Compound  Symmetry  Functional  Theoretical E_g [eV]
Li2Pd2Se  Pn-3m  HSE06 hybrid DFT  0.43